First-principles data

According to MACE-MPA-0 (machine-learned potential), cubic TaIrCo4 [F-43m] has a unit-cell volume (24 atoms) of 298.9 Å³.
According to PBEsol, cubic Cu2S (cuprous sulfide) [Pn-3m] has a volume of the conventional unit cell of 115.6 Å³ and a number of atoms in the cell of 6.
According to N12, rhombohedral Hf5Al2N3 [R-3m] has a volume of the conventional unit cell (hexagonal axes, 30 atoms) of 433.9 Å³.
According to MEAM (force field), Li [Fm-3m] has a unit cell volume (4 atoms) of 85.03 Å³.
According to optB88-vdW, ZrSSe [P-6m2] has a unit cell volume of 145.8 Å³ and a number of atoms in the cell of 6.
At the PBEsol level, tetragonal TaAu [P4/mmm] shows a cell volume (2 atoms) of 33.95 Å³ and a volume per atom of 16.98 Å³.
According to PBEsol, monoclinic Al8C3Sn3 [C2/m] has a cell volume of 485.0 Å³, a number of atoms in the cell of 28 and a volume per atom of 17.32 Å³.
According to OFR2, tetragonal Zr4GaSi [I422] has a cell volume V (Z = 2) of 234.0 Å³.
At the HSE06 level, B5N4P [Imm2] shows a volume of the conventional unit cell (20 atoms) of 137.3 Å³ and a volume per atom of 6.866 Å³.
According to RPBE, CdI2-type titanium dichloride has a cell volume (Z = 1) of 82.80 Å³ and a volume per atom of 27.60 Å³.
According to r2SCAN+U, triclinic Ca6Co3RhO12 [P-1] has a unit cell volume of 255.0 Å³ and a number of atoms in the cell of 22.
According to PBEsol, triclinic ordered Tl2S0.5Te0.5 [P-1] has a cell volume V of 189.2 Å³ and a number of atoms in the cell of 6.